Simulation summary

formula & space group & functional & mean atomic volume [Å3/atom] \\
\hline
KPdF6 & R-3m & r2SCAN & 14 \\